Computed values

A Be monovacancy (VBe) in beryllium diphosphide (C2/c, no. 15) (site 8f at 0.08 0.19 0.08, in the growth that favours it most) was studied in r2SCAN with HSE06 band edges (remark: further charges may be stable), where its formation energy ΔEf with the Fermi level at the center of the bandgap equals 1.85 eV.

Within r2SCAN+rVV10 with HSE06 band edges, Li on Mg's site in SrMg2As2 (P-3m1) (in the growth that favours it most) is found to have a formation energy ΔEf with the Fermi level at the center of the bandgap of -0.05 eV.

Substitutional Tb on the Ca site (TbCa) in orthorhombic calcium silicon nitride (site 8c at 0.15 0.23 0.19, in the growth that favours it most) was studied in r2SCAN with HSE06 band edges (remark: further charges may be stable), where its formation energy ΔEf with the Fermi level at the center of the bandgap equals 0.11 eV.

Within r2SCAN with HSE06 band edges, substitutional Br on the Se site (BrSe) in LiTbSe2 (R-3m, no. 166) (in the growth that favours it most) (remark: further charges may be stable) is found to have a formation energy ΔEf with the Fermi level at the center of the bandgap of -0.51 eV.

Mg on Zn's site in MgZnSe2 (Pmn21) (in the growth that favours it most) was studied in r2SCAN+rVV10 with HSE06 band edges, where its formation energy ΔEf with the Fermi level at the center of the bandgap equals 0.04 eV.

Within r2SCAN with HSE06 band edges, substitutional O on the As site (OAs) in Cd2SiAs4 (Pnma, no. 62) (site 4c at 0.1 0.25 0.96, in the growth that favours it most) is found to have a formation energy ΔEf with the Fermi level at the center of the bandgap of 2.47 eV.

Within r2SCAN with HSE06 band edges, a N monovacancy (VN) in ScAl7N8 (Cm, no. 8) (site 2a at 0.76 0 0.65, in the growth that favours it most) (remark: further charges may be stable) is found to have a formation energy ΔEf with the Fermi level at the center of the bandgap of 1.19 eV.

Zn vacancy in ZnAl2Te4 (I-4) (in the growth that favours it most) was studied in r2SCAN+rVV10 with HSE06 band edges (remark: further charges may be stable), where its formation energy ΔEf with the Fermi level at the center of the bandgap equals 0.38 eV.

A N monovacancy (VN) in BeAl2SiN4 (I-42m, no. 121) (in the growth that favours it most) was studied in r2SCAN with HSE06 band edges, where its formation energy ΔEf with the Fermi level at the center of the bandgap equals 1.35 eV.

Interstitial Li in α-Al2O3 (R-3c) (in the growth that favours it most) was studied in r2SCAN with HSE06 band edges, where its formation energy ΔEf with the Fermi level at the center of the bandgap equals 1.24 eV.

Antisite Be on the Mg sublattice (BeMg) in MgBe2Te3 (Cc, no. 9) (in the growth that favours it most) was studied in r2SCAN+rVV10 with HSE06 band edges, where its formation energy ΔEf with the Fermi level at the center of the bandgap equals 0.03 eV.

A Sb monovacancy (VSb) in In3AlSb4 (P-43m, no. 215) (in the growth that favours it most) was studied in r2SCAN+rVV10 with HSE06 band edges (remark: further charges may be stable), where its formation energy ΔEf with the Fermi level at the center of the bandgap equals 2.48 eV.